First-principles data

1. Sc<sub>2</sub>RuGa [P4/mmm]: r2SCAN meta-GGA Ga 4p PDOS per atom integrated over occupied states 2.5, DOS-weighted average of E − E<sub>F</sub> over occupied Ga 4p states -2.33 eV
2. CuAuSb<sub>4</sub> [P2<sub>1</sub>/c], Sb-121 Mossbauer data: r2SCAN meta-GGA site-averaged isomer shift δ<sub>IS</sub> (rel. to InSb) -2.03 mm/s
3. Ba<sub>2</sub>IrCuGa<sub>4</sub> [Amm2]: PET-MAD-S 1.6 (machine-learned potential) G<sub>Hill</sub> 27.80 GPa, Hill-averaged Young's modulus 71.93 GPa, ν<sub>H</sub> 0.294, longitudinal wave velocity of the polycrystalline aggregate 3.614 km s⁻¹, transverse sound velocity v<sub>t</sub> of the polycrystalline aggregate 1.953 km s⁻¹, θ<sub>D</sub>^el 228.0 K
4. WC-type NbN, applied [11-20]–[1-100] shear of +4.5%: DFT (PBEsol) computed band gap 0.00 eV; vs measured: unstrained NbN (phase not stated): band gap 0 eV (a metal, no gap)
5. Ni<sub>8</sub>Al<sub>2</sub>P [Immm]: r2SCAN meta-GGA imaginary part of the dielectric constant due to interband transitions at 0.5 eV 86, imaginary part of the dielectric constant due to interband transitions at 0.75 eV 53, imaginary part of the dielectric constant due to interband transitions at 1 eV 44, imaginary part of the dielectric constant due to interband transitions at 1.25 eV 35, imaginary part of the dielectric constant due to interband transitions at 1.5 eV 28, imaginary part of the dielectric constant due to interband transitions at 2 eV 16
6. LaTiPd<sub>2</sub> [P4/mmm]: HSE06 hybrid DFT (remark: doubtful: it includes the strain energy of another functional's geometry) ΔH<sub>f</sub> -0.68 eV atom⁻¹
7. CdMoN<sub>2</sub> [P6<sub>3</sub>mc], ε_[0001] = -0.5%, uniaxial: r2SCAN meta-GGA volume 12.0 A^3/atom
8. Ti<sub>5</sub>In<sub>2</sub>Bi [I4/mmm]: r2SCAN meta-GGA Bi 6s PDOS per atom integrated over occupied states 1.6, DOS-weighted average of E − E<sub>F</sub> over occupied Bi 6s states -12.12 eV, Bi 6p PDOS per atom integrated over occupied states 3.7, DOS-weighted average of E − E<sub>F</sub> over occupied Bi 6p states -4.02 eV